| crystal | space group | theory | result |
|---|---|---|---|
| Na4AgBr5 | Immm | HSE06 | calculated least direct gap 4.08 eV; calculated band gap with spin-orbit coupling 3.74 eV |
| AcInN2 | Pnma | HSE06 | calculated least direct gap 1.51 eV; density 9.35 g/cm³ |